DFT results

With DFT (LDA), we obtain for Cu$_2$ThSb$_2$ (No. 164) a formation energy of -0.4 eV per atom.
Calculations on Li2SrSiTe4 (I-42m) with r²SCAN+rVV10 yield a formation energy of -1.0 eV per atom.
Calculations on NbTi2SnS8 (C2) with rVV10 yield a formation energy of -1.1 eV per atom.
With DFT (r2SCAN), we obtain for Sr3Ir2In3 (Cmcm) a formation energy of -0.5 eV per atom.